DFT results

r2SCAN gives Bi2P4O13 in C2/c an electron DOS effective mass of 5.0 m_e, a Nc at 300 K of 2.8e+20 cm⁻³, a spacing of the two lowest CBs of 0.06 eV, a hole eff. mass of 3.7 m_e, a DOS effective mass m*_DOS (holes) of 4.4 m_e and a VB effective density of states at 300 K of 2.3e+20 cm⁻³.

r2SCAN+U predicts that Sr2MnHfO6 in P4/mmm has an electron DOS effective mass of 1.3 m_e, a Nc at 300 K of 3.6e+19 cm⁻³, a separation between the lowest conduction band and the next one of the same spin of 1.42 eV, a hole eff. mass of 2.0 m_e, a DOS effective mass m*_DOS (holes) of 4.1 m_e and a VB effective density of states at 300 K of 2.1e+20 cm⁻³.

r2SCAN+rVV10 predicts that BaSr2CaTe4 in P2/m has an electron DOS effective mass of 0.83 m_e, a Nc at 300 K of 1.9e+19 cm⁻³, a spacing of the two lowest CBs of 0.00 eV, a hole eff. mass of 0.66 m_e, a DOS effective mass m*_DOS (holes) of 0.94 m_e and a VB effective density of states at 300 K of 2.3e+19 cm⁻³.

r2SCAN+U gives TlAg2CoF8 in P2/m an electron DOS effective mass of 26 m_e, a Nc at 300 K of 3.4e+21 cm⁻³, a separation between the lowest conduction band and the next one of the same spin of 0.20 eV, a hole eff. mass of 11 m_e, a DOS effective mass m*_DOS (holes) of 19 m_e and a VB effective density of states at 300 K of 2.2e+21 cm⁻³.

r2SCAN+rVV10 predicts that NaTlPb2Br6 in R3 has an electron DOS effective mass of 2.8 m_e, a Nc at 300 K of 1.2e+20 cm⁻³, a spacing of the two lowest CBs of 0.00 eV, a hole eff. mass of 0.64 m_e, a DOS effective mass m*_DOS (holes) of 0.61 m_e and a VB effective density of states at 300 K of 1.2e+19 cm⁻³.

r2SCAN+U predicts that K3Zn2MnF9 in P4/mmm has an electron DOS effective mass of 0.54 m_e, a Nc at 300 K of 1e+19 cm⁻³, a separation between the lowest conduction band and the next one of the same spin of 1.07 eV, a hole eff. mass of 5.4 m_e, a DOS effective mass m*_DOS (holes) of 7.9 m_e and a VB effective density of states at 300 K of 5.6e+20 cm⁻³.

r2SCAN gives KLiGeO3 in Cmcm an electron DOS effective mass of 0.50 m_e, a Nc at 300 K of 9e+18 cm⁻³, a spacing of the two lowest CBs of 1.74 eV, a hole eff. mass of 2.8 m_e, a DOS effective mass m*_DOS (holes) of 7.4 m_e and a VB effective density of states at 300 K of 5e+20 cm⁻³.

r2SCAN+rVV10 predicts that KPbYBr6 in P-31c has an electron DOS effective mass of 8.4 m_e, a Nc at 300 K of 6.1e+20 cm⁻³, a spacing of the two lowest CBs of 0.00 eV, a hole eff. mass of 6.1 m_e, a DOS effective mass m*_DOS (holes) of 11 m_e and a VB effective density of states at 300 K of 8.9e+20 cm⁻³.

r2SCAN+rVV10 gives Na2HoYSe4 in P2/m an electron DOS effective mass of 1.1 m_e, a Nc at 300 K of 3e+19 cm⁻³, a spacing of the two lowest CBs of 0.01 eV, a hole eff. mass of 0.75 m_e, a DOS effective mass m*_DOS (holes) of 1.5 m_e and a VB effective density of states at 300 K of 4.5e+19 cm⁻³.

r2SCAN+rVV10 predicts that CaLaCuTe2Se in Cmcm has an electron DOS effective mass of 0.90 m_e, a Nc at 300 K of 2.2e+19 cm⁻³, a spacing of the two lowest CBs of 0.23 eV, a hole eff. mass of 0.81 m_e, a DOS effective mass m*_DOS (holes) of 0.78 m_e and a VB effective density of states at 300 K of 1.7e+19 cm⁻³.

r2SCAN gives Ca2AgFeO3Se in P4/nmm an electron DOS effective mass of 14 m_e, a Nc at 300 K of 1.3e+21 cm⁻³, a separation between the lowest conduction band and the next one of the same spin of 0.00 eV, a hole eff. mass of 0.93 m_e, a DOS effective mass m*_DOS (holes) of 4.6 m_e and a VB effective density of states at 300 K of 2.5e+20 cm⁻³.

r2SCAN+rVV10 predicts that Cs3ErY2Te6 in C2/m has an electron DOS effective mass of 1.2 m_e, a Nc at 300 K of 3.3e+19 cm⁻³, a spacing of the two lowest CBs of 0.28 eV, a hole eff. mass of 0.54 m_e, a DOS effective mass m*_DOS (holes) of 1.1 m_e and a VB effective density of states at 300 K of 2.9e+19 cm⁻³.